Computed values

HSE06 predicts that trigonal BeB38As38Te (P3) has a unit-cell volume (Z = 1) of 1073 Å³. LDA predicts that rhombohedral PdCu2In2 (R-3m) has a unit-cell volume (hexagonal axes) of 231.3 Å³ and a number of atoms in the cell of 15. r2SCAN gives trigonal Sr2Ag2AsBi (P3m1) (remark: doubtful) a unit-cell volume (6 atoms) of 166.2 Å³. vdW-DF-cx gives orthorhombic PtGe2Te3 (Immm) a unit-cell volume (12 atoms) of 292.1 Å³. r2SCAN predicts that monoclinic Ba3Rh2Zn (P2_1/c) has a unit-cell volume of 751.4 Å³ and a number of atoms in the cell of 24. r2SCAN gives ZnGaPS (P3m1) a unit-cell volume (12 atoms) of 239.8 Å³. optB86b-vdW predicts that rhombohedral Ca2Hf2N3 (R-3m) has a unit-cell volume (hexagonal axes, Z = 3) of 317.5 Å³. PBE predicts that orthorhombic tin(II) sulfate (C222_1) has a unit-cell volume of 396.5 Å³, a number of atoms in the cell of 24 and a volume per atom of 16.52 Å³. HISS gives tetragonal Cd3NbAu4 (P4/mmm) a unit-cell volume (8 atoms) of 146.7 Å³. PET-OMat-S (machine-learned potential) predicts that tetragonal Cs2AsBr5 (I4mm) has a unit-cell volume (Z = 2) of 688.8 Å³. HSE06+D3 gives BaEr2ZnO5 (Pnma) a unit-cell volume of 470.5 Å³ and a number of formula units Z of 4. PET-OMAD-S (machine-learned potential) gives tetragonal SnCdTe2 (P4/mmm) a unit-cell volume (4 atoms) of 114.9 Å³ and a volume per atom of 28.72 Å³.